DFT results

According to r²SCAN, Zr2AlC (No. 166) has a ΔSC of 0.020 meV, a London magnetic penetration depth of 58 nm, a coherence length of 4600 nm, a phonon-enhanced Sommerfeld coefficient of 3.7 mJ/(K² mol of formula units), a total density of states at EF (spin up + spin down) of 0.29 per eV per atom and an unscreened plasma energy ħω_pl of 4.0 eV.